When rhombohedral ZrTl₃K₃O₈ (R3̄m) is calculated with DFT-r2SCAN, the energy above the convex hull is 60 meV/atom, the cohesive energy per atom is 4.11 eV per atom, the density ρ is 6.37 g/cm³ and the formation energy E_f calculated with spin–orbit coupling (SOC) is -1.614 eV per atom.